Calculated properties

Ca2 Mg1 O4 Sr1 (space group Cmmm) by DFT (r2SCAN) -> Sr–neighbour distance averaged over the 6 closest atoms 2.496 Å